Computed values

We ran r2SCAN+rVV10 on I-42d CdSnP2(100) on Fm-3m Ba2MgWO6(100) and found that its ideal work of separation (W_sep) is 0.64 J/m², its minimum distance across the interface d_min is 1.64 Å and its interface dipole potential is 2.60 eV.
We ran HSE06 on Cs3HS2O8 in #12 and found that its theoretical VBM–CBM gap is 7.2 eV.
We ran r²SCAN on TlAu3Ga2O6 in P63/mcm and found that its formation energy from the elements is -1.0 eV atom⁻¹.
When C20H28CuN10O8 in #2 is calculated with HSE06, the theoretical lowest direct bandgap is 4.25 eV.